monoclinic Sr₂Ag₂S₂Se (C2/m, #12) by DFT (PBEsol) → volume of the conventional unit cell 340.9 Å³, number of formula units Z 2
hexagonal Mg₃Y₃PtAuAl (P6̄, #174) by r2SCAN meta-GGA → volume of the conventional unit cell (9 atoms) 202.5 Å³
trigonal LiIrO₂ (P3̄m1, #164) by r2SCAN meta-GGA → volume of the conventional unit cell (4 atoms) 41.17 Å³, volume per atom 10.29 Å³
tetragonal MgAg₂SiS₄ (I4̄2m, #121) by DFT (PBEsol) → volume of the conventional unit cell (Z = 2) 337.4 Å³
tetragonal Hg₄ZnSeTe₄ (I4̄, #82) by DFT (PBE) → volume of the conventional unit cell (20 atoms) 677.7 Å³
tetragonal TaNbRu₄Pt₂ (I4/mmm, #139) by optB86b-vdW → volume of the conventional unit cell 237.2 Å³, number of formula units Z 2
monoclinic In₄GaAl₃N₈ (Cm, #8) by DFT (PBE) → volume of the conventional unit cell (32 atoms) 427.4 Å³
Al3InP3As (Pmm2) by PET-OMat-S+D3(BJ) (machine-learned potential) → volume of the conventional unit cell 176.5 Å³, number of atoms in the cell 8